| Crystal | Symmetry | Method | Result | expt. |
|---|---|---|---|---|
| BaSrAgAu | Amm2 | r2SCAN | modulus of rigidity (G) 14.3 GPa; modulus of elasticity 37.3 GPa; Poisson's ratio (μ) 0.30; volumetric mass density 6.72 g/cm^3; hydrostatic bulk modulus 31.5 GPa; A^U 0.19 | - |
| CMn₃Si | Cmcm, #63 | r2SCAN | modulus of rigidity (G) 91.2 GPa; modulus of elasticity 235 GPa; Poisson's ratio (μ) 0.29; volumetric mass density 6.24 g/cm^3; hydrostatic bulk modulus 186 GPa; A^U 1.0 | - |
| Ca₅MgPd₆ | Immm, #71 | r2SCAN | modulus of rigidity (G) 22.5 GPa; modulus of elasticity 60.4 GPa; Poisson's ratio (μ) 0.34; volumetric mass density 5.82 g/cm^3; hydrostatic bulk modulus 64.9 GPa; A^U 0.45 | - |
| Li3CuGa2Al2Ge8N16 | P1 | r2SCAN | modulus of rigidity (G) 103 GPa | - |
| ScCoSb | P-62m | r2SCAN | modulus of rigidity (G) 53.0 GPa; modulus of elasticity 136 GPa; Poisson's ratio (μ) 0.28; volumetric mass density 6.97 g/cm^3; hydrostatic bulk modulus 104 GPa; A^U 0.27 | - |
| Mg₂N₄TaTi | P2/m, #10 | r2SCAN | modulus of rigidity (G) 168 GPa; modulus of elasticity 402 GPa; Poisson's ratio (μ) 0.20; volumetric mass density 6.85 g/cm^3; hydrostatic bulk modulus 223 GPa; A^U 0.21 | - |
| GeP₄Sn | Pbam, #55 | r2SCAN | modulus of rigidity (G) 15 GPa; modulus of elasticity 36 GPa | - |
| GaIrRh₆ | P4/mmm, #123 | r2SCAN | modulus of rigidity (G) 136 GPa; modulus of elasticity 350 GPa; Poisson's ratio (μ) 0.28; volumetric mass density 13.2 g/cm^3; hydrostatic bulk modulus 269 GPa; A^U 0.19 | - |
| CoGd₂Sn₄ | Pnma, #62 | r2SCAN | modulus of rigidity (G) 42 GPa; modulus of elasticity 107 GPa | - |
| Fe₂Te | P-3m1, #164 | r2SCAN+rVV10 | modulus of rigidity (G) 23.3 GPa; modulus of elasticity 59.0 GPa; Poisson's ratio (μ) 0.26; volumetric mass density 6.96 g/cm^3; hydrostatic bulk modulus 35.2 GPa; A^U 2.9 | - |
| MgMnPd₆ | I4mm, #107 | r2SCAN | modulus of rigidity (G) 48.7 GPa; modulus of elasticity 132 GPa; Poisson's ratio (μ) 0.35; volumetric mass density 9.90 g/cm^3; hydrostatic bulk modulus 151 GPa; A^U 1.8 | - |
| C₆H₁₄N₄ | C2/c, #15 | r2SCAN+rVV10 | modulus of rigidity (G) 4.1 GPa; modulus of elasticity 11.1 GPa; Poisson's ratio (μ) 0.34; volumetric mass density 1.21 g/cm^3; hydrostatic bulk modulus 10.2 GPa; A^U 12 | - |
| Cu₅Pt₃ | Cmmm, #65 | r2SCAN | modulus of rigidity (G) 60.0 GPa; modulus of elasticity 164 GPa; Poisson's ratio (μ) 0.37; volumetric mass density 14.4 g/cm^3; hydrostatic bulk modulus 202 GPa; A^U 1.5 | - |
| CrMo₂S₂Se₄ | Pc, #7 | r2SCAN+rVV10 | modulus of rigidity (G) 32.7 GPa; modulus of elasticity 80.2 GPa; Poisson's ratio (μ) 0.23; volumetric mass density 5.93 g/cm^3; hydrostatic bulk modulus 38.2 GPa; A^U 4.0 | - |
| Al₂GeN₄Zn | P-42m, #111 | r2SCAN | modulus of rigidity (G) 118 GPa; modulus of elasticity 297 GPa | - |
| beta-Br₃Ti | P6₃/mcm, #193 | r2SCAN+U+rVV10 | modulus of rigidity (G) 9.1 GPa; modulus of elasticity 22.5 GPa; Poisson's ratio (μ) 0.24; volumetric mass density 4.12 g/cm^3; hydrostatic bulk modulus 13.4 GPa; A^U 2.2 | Br3Ti (phase not stated): density = 4.24 g/cm³ (293 K, pycnometry) |